First-principles data

| Crystal | Space group | Case | Functional | Remark | top zone-centre optical mode [cm⁻¹] |
|---|---|---|---|---|---|
| Al₂(CN₂)₃ | R3̄c, No. 167 | - | r²SCAN | without LO-TO splitting | 2316 |
| δ-AuSn | - | ε = +1% along [112̄0], all other strain components zero | PET-OMat-S (machine-learned potential) | without LO-TO splitting | 152 |
| In₂Al₃P₄Sb | R3m, No. 160 | (112̄0) biaxial strain, ε = +1% | PET-OMat-S (machine-learned potential) | without LO-TO splitting | 417 |
| C₁₈Br₆ | Fdd2, No. 43 | under an applied pressure of 3 GPa | SevenNet-l3i5+D3(BJ) (machine-learned potential) | without LO-TO splitting | 2152 |
| Zr₂TiAu | P4₂/mmc, No. 131 | - | GGA-PBEsol | without LO-TO splitting | 253 |
| WMoSn | I4/mmm, No. 139 | under an applied pressure of 4.5 GPa | GGA-PBEsol | without LO-TO splitting | 265 |
| NaRbTa₂S₄ | P3̄m1, No. 164 | - | GGA-PBEsol | without LO-TO splitting | 386 |
| ZrNbAs | I4/mmm, No. 139 | (001) biaxial strain, ε = +0.8% | r²SCAN | without LO-TO splitting | 274 |
| ZnYGaSe₂STe | P1, No. 1 | - | GGA-PBEsol | without LO-TO splitting | 348 |
| CuLi | Pm3̄m, No. 221 | - | BEEF-vdW | without LO-TO splitting | 326 |
| Co | Pm-3n | - | PET-OMat-S (machine-learned potential) | without LO-TO splitting | 366 |
| TiTaMnNi | F4̄3m, No. 216 | (001) biaxial strain, ε = -1% | r²SCAN | without LO-TO splitting | 271 |
| LaFI₂ | P6₃/mmc, No. 194 | - | PET-MAD-S 1.6+D3(BJ) (machine-learned potential) | without LO-TO splitting | 260 |
| Ti₇TaN₈ | Fm3̄m, No. 225 | - | r²SCAN | without LO-TO splitting | 619 |
| MnCo₂Ga₃ | P4/mmm, No. 123 | - | r²SCAN | without LO-TO splitting | 252 |
| TiS | I4₁md, No. 109 | - | GGA-PBEsol | without LO-TO splitting | 389 |
| Ti₄Cr | I4/m, No. 87 | - | GGA-PBEsol | without LO-TO splitting | 268 |
| HfTa₂C | Cmmm, No. 65 | - | GGA-PBEsol | without LO-TO splitting | 763 |
| Zn4O3S | I-42m | - | r²SCAN+D3(BJ) | without LO-TO splitting | 509 |
| BaAl₄S₇ | C2/c, No. 15 | - | MACE-MPA-0 (machine-learned potential) | without LO-TO splitting | 484 |
| Sr2OTe | P4/nmm | - | GGA-PBEsol | without LO-TO splitting | 395 |
| Zn₃NCl₂I | Pm, No. 6 | - | rVV10 | without LO-TO splitting | 566 |
| Rb₃K₃TeS₂Se₃ | R3, No. 146 | -1.5% [11̄00] uniaxial strain | PET-OMat-S (machine-learned potential) | without LO-TO splitting | 348 |
| Ni₄GaAl₃ | P4/mmm, No. 123 | - | GGA-PBEsol | without LO-TO splitting | 367 |
| ZrScV₁₀ | C2/m, No. 12 | - | GGA-PBEsol | without LO-TO splitting | 277 |
| CsTcF₆ | Fm3̄m, No. 225 | - | r²SCAN | without LO-TO splitting | 667 |
| RaGa2H6 | R3m | - | GGA-PBEsol | without LO-TO splitting | 1758 |
| Na₄Sn₂Si₃O₁₂ | R3̄c, No. 167 | - | r²SCAN | without LO-TO splitting | 1081 |
| Cd₂ZnSe₃ | Cmc2₁, No. 36 | - | GGA-PBEsol | without LO-TO splitting | 218 |
| CsFe₂S₃ | Cmcm, No. 63 | - | r²SCAN+rVV10 | without LO-TO splitting | 410 |
| BaCaSn | P4/nmm, No. 129 | - | r²SCAN | without LO-TO splitting | 195 |
| CsKIn₂O₂ | Cm, No. 8 | shear strain of +1.2% between the [001] and [010] directions | PET-OMat-S (machine-learned potential) | without LO-TO splitting | 362 |